Calculated properties

At the r2SCAN level, SrBeAsF [P4/nmm] shows a band gap Eg neglecting spin-orbit coupling (r2SCAN) of 1.57 eV.
At the HSE06 level, Y2BiSb [R-3m] shows a calculated E_gap of 0.00 eV.
At the r2SCAN level, La4FeGa [P-1, #2] shows a Vzz(Fe) of -1.51 ×10²¹ V/m², an asymmetry parameter η of the Fe EFG tensor of 0.70, a Vzz(Ga) of -3.16 ×10²¹ V/m², an asymmetry parameter η of the Ga EFG tensor of 0.78, a magnitude of e²qQ/h at the Ga site of 13.1 MHz and a highest nuclear quadrupole resonance frequency of gallium of 7.18 MHz.
According to PET-MAD-S 1.6 (machine-learned potential), WTeO6 [Cmmm, #65] has a V/N of 14.7 Å³ per atom.
According to HSE06, a complex of N at the O position and a missing O atom (N_O–V_O) in hexagonal lanthana (remark: the host may rearrange around N_O–v_O(+8); N_O–v_O(+8) may not be converged; N_O–v_O(+7) has rearranged away from the named sites; N_O–v_O(+7) may not be converged; a level of N_O–v_O may be missing) has a transition level ε(8+/7+) measured from the VBM of 0.53 eV and a transition level ε(8+/7+) measured down from the CBM of 4.78 eV.
At the r²SCAN+U+rVV10 level, CuMn3I8 [C2/m, #12] shows a bulk resistivity times mean free path along the axis where the product is largest of 289 ×10⁻¹⁶ Ω m² and a spin polarization of the current of 100 %.
According to r²SCAN+rVV10, Fm-3m Cs2PbCl6(100) on P4/mbm KAlF4(001) has an interfacial work of separation of 0.15 J m-2, a minimum interfacial distance of 3.12 Å and a dipole-induced potential shift at the interface of 0.53 eV.
According to HSE06 with spin–orbit coupling, conduction electrons in LuBiO4 [P2_1/c, #14] has a Seebeck coefficient at 600 K and a carrier concentration of 1e+18 cm⁻³ of -463 μV/K, a Seebeck coefficient at 600 K and a carrier concentration of 1e+19 cm⁻³ of -269 μV/K and a Seebeck coefficient at 600 K and a carrier concentration of 1e+20 cm⁻³ of -106 μV/K.
According to r2SCAN, Y2Ir2ZnAl [Ibam] has a calculated E_gap of 0.00 eV.
According to r²SCAN+rVV10, Al2SeS2 [C2/m] (at 300 K) has a κL ∥ a (within one 100 nm grain) of 0.37 W/(m K), a κL ∥ b (within one 100 nm grain) of 7.5 W/(m K) and a lattice thermal conductivity along the c axis within a single 100 nm grain of 2.8 W/(m K).
According to r2SCAN, KPrO2 [R-3m] (remark: 4f levels left out) has an E_above_hull of 0.0 meV atom⁻¹ and a theoretical density of 4.84 g/cm^3.
At the r2SCAN level, Li2AcPO [Cmcm, #63] shows a band gap Eg neglecting spin-orbit coupling (r2SCAN) of 0.61 eV.
At the r²SCAN+U level, Sr3Ni2O5 [Immm] shows an electron Fröhlich parameter αe of 2.12, a conduction-band polaron binding energy of 122 meV, an electron polaron effective mass of 1.5 m0 and an averaged LO-phonon energy ELO of 58 meV.
At the PBEsol level, cubic Laves phase PrFe2 shows an average current spin polarisation with electron–phonon scattering alone of 42 %, a phonon-limited current spin polarization P, maximized over direction of 42 %, an unsigned mean current spin polarisation with phonon scattering alone of 42 % and a ρel-ph (T = 300 K, lowest-resistivity direction) of 39.52 μΩ-cm.
According to r2SCAN, Nb4W5 [I4/mmm, #139] has a bulk modulus B of 250 GPa.
According to r²SCAN+U, CaYMo2O6 [Pm, #6] has an E_above_hull of 9 meV atom⁻¹ and a theoretical density of 5.65 g/cm^3.